Computed values

compound, symmetry, functional, remark, result
orthorhombic Cu2C, Pnnm, PBEsol, -, unit cell volume 63.15 Å³; number of atoms in the cell 6
tetragonal CaRhGeSi2, I4mm, AM05, -, unit cell volume (10 atoms) 175.9 Å³
monoclinic SrPbC4N4S4, C2, r2SCAN+SOC, -, unit cell volume (Z = 2) 533.9 Å³; volume per atom 19.07 Å³
orthorhombic Ti3MoC2N2, Cmmm, r2SCAN, -, unit cell volume (16 atoms) 157.6 Å³; volume per atom 9.847 Å³
tetragonal Nb3W2, I4/mmm, PET-MAD-S 1.6 (machine-learned potential), -, unit cell volume 172.9 Å³; number of formula units Z 2
monoclinic Zr6CN4O, C2, MACE-MPA-0 (machine-learned potential), -, unit cell volume (24 atoms) 297.4 Å³
triclinic MgMnV5O12, P1, r2SCAN+U, -, unit cell volume 234.1 Å³; number of formula units Z 1
Sr6CaBi2F10, Cmmm, r2SCAN, -, unit cell volume (76 atoms) 1495 Å³
orthorhombic MgHg3Se2Te2, Cmm2, PBEsol, -, unit cell volume 497.9 Å³; number of formula units Z 2; volume per atom 31.12 Å³
TlScS2, P63/mmc, r2SCAN, -, unit cell volume 185.7 Å³; number of formula units Z 2; volume per atom 23.21 Å³
hexagonal Y3PdCu2Al3, P-62m, r2SCAN, -, unit cell volume (9 atoms) 174.9 Å³
monoclinic Hf4Mo, C2/m, r2SCAN, -, unit cell volume 207.7 Å³; number of formula units Z 2
monoclinic ScSb3STe5, Pm, HSE06+D3(BJ), -, unit cell volume (Z = 1) 286.4 Å³
orthorhombic Zr3NiN, Cmcm, r2SCAN, -, unit cell volume (20 atoms) 323.0 Å³
monoclinic CrTeO4F, C2/c, PBE+U, -, unit cell volume (28 atoms) 410.5 Å³
orthorhombic Cu2HgC4N4, Pmmm, r2SCAN+rVV10, -, unit cell volume 116.9 Å³; number of atoms in the cell 11
rhombohedral Nb2InC, R-3m, MACE-MPA-0 (machine-learned potential), -, "unit cell volume (hexagonal axes, 12 atoms) 197.0 Å³; volume per atom 16.41 Å³"
monoclinic C7H4Cl2Se, P2_1/m, HSE06+D3(BJ), -, unit cell volume (28 atoms) 379.2 Å³; volume per atom 13.54 Å³
orthorhombic BaSe3, Aea2, PBEsol, -, unit cell volume (Z = 4) 489.7 Å³
LiNaAl2S4, I-4, PBEsol, -, unit cell volume (16 atoms) 338.0 Å³
Fe7Mn, Im-3m, SevenNet-0 (machine-learned potential), -, unit cell volume (Z = 2) 179.4 Å³
tetragonal LiPd2Tl, I4/mmm, r2SCAN, -, unit cell volume (8 atoms) 129.1 Å³
monoclinic V6Mo2FeO18, C2, PBE+U, -, unit cell volume (54 atoms) 749.0 Å³
orthorhombic WMoGeSi3, Amm2, SevenNet-l3i5 (machine-learned potential), -, unit cell volume 168.9 Å³; number of formula units Z 2
monoclinic In2Al2N3As, Pm, PET-MAD-S 1.6 (machine-learned potential), -, unit cell volume (8 atoms) 122.4 Å³
rock-salt VN, Fm-3m, PBE, -, unit cell volume (Z = 4) 69.85 Å³; volume per atom 8.731 Å³
monoclinic Ti2InTe4, P2/m, HSE06, -, unit cell volume 215.4 Å³; number of atoms in the cell 7
tetragonal Ti2Co3Zn, P4/mmm, r2SCAN, -, unit cell volume 76.26 Å³; number of atoms in the cell 6
Nb2AgC, P63/mmc, MS-PBEl, -, unit cell volume 120.5 Å³; number of atoms in the cell 8
tetragonal YIrAs, I4_1md, MS0, -, unit cell volume (12 atoms) 239.2 Å³
hexagonal LuNi5, P6/mmm, HSE06, doubtful, unit cell volume 80.14 Å³; number of atoms in the cell 6; volume per atom 13.36 Å³
orthorhombic Cd4HgSeTe4, Imm2, r2SCAN, -, unit cell volume (20 atoms) 680.0 Å³